When chalcopyrite CdSiAs2 (I-42d) is calculated with DFT-r2SCAN, the C_V at 50 K is 30.4 J/(mol K), the C_V at 100 K is 57.2 J/(mol K), the C_V at 200 K is 82.0 J/(mol K), the C_V at 298 K is 90.8 J/(mol K), the C_V at 600 K is 97.2 J/(mol K) and the C_V at 1000 K is 98.8 J/(mol K). When Pt2VS6 (C2/m) is calculated with PBEsol+DMFT, the linear specific heat coefficient γ is 40.194 mJ/(mol K²).